Computed values

Compound, Space group, Case, Method, Seebeck coefficient α for a doping density of 1e+18/cm³ at 600 K [μV K⁻¹], Seebeck coefficient α for a doping density of 1e+19/cm³ at 600 K [μV K⁻¹], Seebeck coefficient α for a doping density of 1e+20/cm³ at 600 K [μV K⁻¹], Seebeck coefficient α for a doping density of 1e+21/cm³ at 600 K [μV K⁻¹]
CuAu-ordered Ga₀.₅Al₀.₅As, "P4̄m2, no. 115", n-type carriers, HSE06 with spin–orbit coupling, -468, -280, -145, -73